First-principles data

Within r²SCAN, Pu₄C₂Cl₅ (Immm, No. 71) is found to have a net magnetic moment of 10.90 μB per formula unit.

double perovskite NaLa₂TaO₆ was studied in r²SCAN, where its net magnetic moment equals 0.00 μB per formula unit.

Within r2SCAN+U, NaInWF₆ (P3̄1c, No. 163) is found to have a net magnetic moment of 2.00 μB per formula unit.

HgH₂PO₄ (P2₁/c, No. 14) was studied in r2SCAN+rVV10, where its net magnetic moment equals 0.00 μB per formula unit.

Nb₃Ge₅ (I4̄2m, No. 121) was studied in r²SCAN, where its net magnetic moment equals 0.00 μB per formula unit.

BeSiAs₂ (Pmc2₁, No. 26) was studied in r2SCAN+rVV10, where its net magnetic moment equals 0.00 μB per formula unit.

Within r²SCAN, SrPb₂SnTe₄ (R3̄m, No. 166) is found to have a net magnetic moment of 0.00 μB per formula unit.

SnSe₃ (P2₁/m, No. 11) was studied in optB86b-vdW, where its net magnetic moment equals 0.00 μB per formula unit.

Within r2SCAN+rVV10, Cu₂ZnSnTe₃Se (Cm, No. 8) is found to have a net magnetic moment of 0.00 μB per formula unit.

NbFeGe (P6̄2m, No. 189) was studied in r²SCAN, where its net magnetic moment equals 0.00 μB per formula unit.

HfSeS (P3m1, No. 156) was studied in optB86b-vdW, where its net magnetic moment equals 0.00 μB per formula unit.

Within GGA-PBE, LuScMn2O6 (P-3m1) (remark: another spin order may be lower) is found to have a net magnetic moment of 7.69 μB per formula unit.

Within r2SCAN+rVV10, Hf₃VN₄ (Pmmm, No. 47) (remark: another spin order may be lower) is found to have a net magnetic moment of 2.16 μB per formula unit.

K3MoSe4 (I-43m) was studied in GGA-PBEsol (remark: another spin order may be lower), where its net magnetic moment equals 0.84 μB per formula unit.

Within MS-PBEl, Ti4Mn3Ru (Pmmm) is found to have a net magnetic moment of 1.89 μB per formula unit.

FeP (I4₁md, No. 109) was studied in TASK (remark: another spin order may be lower), where its net magnetic moment equals 1.50 μB per formula unit.

Within r²SCAN, Yb2PbH2 (I4/mmm) (remark: the magnetic order is undecided) is found to have a net magnetic moment of 0.47 μB per formula unit.

Pd3NiZn2 (P4/mmm) was studied in r²SCAN (remark: another spin order may be lower), where its net magnetic moment equals 0.92 μB per formula unit.

Within r2SCAN+D3, EuIr2Si2 (I4/mmm) (remark: in its own antiferromagnetic order) is found to have a net magnetic moment of 0.00 μB per formula unit.

Within revPBE+D3, C14 TiCr₂ (P6₃/mmc, No. 194) is found to have a net magnetic moment of 0.00 μB per formula unit.

TiWS₂Te₂ (P6̄m2, No. 187) was studied in HLE17, where its net magnetic moment equals 0.14 μB per formula unit.

LaFeO₃ (Imma, No. 74) was studied in r²SCAN (remark: other calculations of this phase find no net moment), where its net magnetic moment equals 4.92 μB per formula unit.

Cs2CaSnO4 (P2/c) was studied in r²SCAN, where its net magnetic moment equals 0.00 μB per formula unit.

PrTa₃O₉ (Cmmm, No. 65) was studied in r²SCAN (remark: 4f moments left out), where its net magnetic moment equals 0.00 μB per formula unit.

Ba₃CaNd₈Pd₄O₂₀ (Pnc2, No. 30) was studied in r²SCAN (remark: 4f moments left out), where its net magnetic moment equals 0.00 μB per formula unit.

Rb₆SBr₄ (R3̄c, No. 167) was studied in r2SCAN+rVV10, where its net magnetic moment equals 0.00 μB per formula unit.

Within r²SCAN, BaGa2GeS6 (P1) is found to have a net magnetic moment of 0.00 μB per formula unit.

Ba₃Ta₂VO₉ (P3̄m1, No. 164) was studied in r2SCAN+U, where its net magnetic moment equals 0.00 μB per formula unit.

Within r2SCAN+D4, GeSe (Pca2₁, No. 29) is found to have a net magnetic moment of 0.00 μB per formula unit.

Within HSEsol, K₂BaSbH (P4/mmm, No. 123) is found to have a net magnetic moment of 0.00 μB per formula unit.

Within PBEsol+SOC, Gd₂Ni₂Si₅Ge (Amm2, No. 38) (remark: another spin order may be lower) is found to have a net magnetic moment of 13.67 μB per formula unit.

Within AM05, Co4NiAg3 (R-3m) (remark: another spin order may be lower) is found to have a net magnetic moment of 7.41 μB per formula unit.